DFT results

formula, symmetry, theory, remark, total spin moment [μB per formula unit]
Fe2Pt2PdNi, P4mm, PBEsol+SOC, another spin order may be lower, 7.29